KAuO2 (Cmcm, no. 63), +0.75% (001) biaxial strain by r2SCAN meta-GGA => lowest optical-branch frequency at the BZ center (negative for an imaginary mode) 84.72 cm⁻¹, one-third of the trace of the high-frequency dielectric tensor 3.451, static refractive index n(0) averaged over directions 1.858
amorphous HfO2, Ga on Hf's site, mean over sites, Fermi level at the valence band's top, against α-Ga and hcp Hf by r2SCAN meta-GGA (remark: the same calculation in HSE06 failed its lab check; a learned potential made the glass) => defect formation enthalpy in charge state 0 7.35 eV, defect formation enthalpy in charge state -1 7.74 eV, defect formation enthalpy in charge state -2 12.06 eV, defect formation enthalpy in charge state -3 15.17 eV
LuNi2Al3 (P6/mmm, no. 191) by r2SCAN meta-GGA => intrinsic resistivity at 300 K 14 μΩ cm
IrBiS (P213) by PET-MAD-S 1.6 (machine-learned potential) => atomic volume 20 Å³ per atom
Pb2MnUO6 (C2/m) by r2SCAN+U => N_v at room temperature 9.8e+19 cm⁻³, VB1–VB2 splitting in the spin channel of the VBM 0.39 eV, absolute energy difference between the majority- and minority-spin VBMs 0.94 eV
NaAlSiS4 (I-4) by r2SCAN meta-GGA (remark: doubtful) => effective mass of electrons 1.06 m_0
Cs3Cd3SCl5Br3 (Cm, no. 8), middle pair by r2SCAN meta-GGA => d_min(S–S) 5.112 Å
LaPd2In (P63/mmc, no. 194) by r2SCAN meta-GGA => hyperbolic bandwidth 0.00 eV, absorptive part ε_2 of the interband dielectric function averaged from 800 to 2500 nm 25
Pd6Cu5Ga (Cmmm, no. 65) by r2SCAN meta-GGA => imaginary part of the dielectric constant due to interband transitions at 3 eV 9.6, imaginary part of the dielectric constant due to interband transitions at 5 eV 5.2
ZrO2 (Pca21), Dy on Zr's site, in the growth that favours it most by r2SCAN with HSE06 band edges => formation energy with the Fermi level at midgap -0.13 eV
ScSi (Pnma, no. 62) by HSE06 hybrid DFT => computed bandgap 0.0 eV; vs expt.: ScSi (Cmcm): band gap 0 eV (metallic, no gap)
La4AlSbN (Cmcm, no. 63) by r2SCAN+rVV10 => DOS(E_F) 0.70 per eV per atom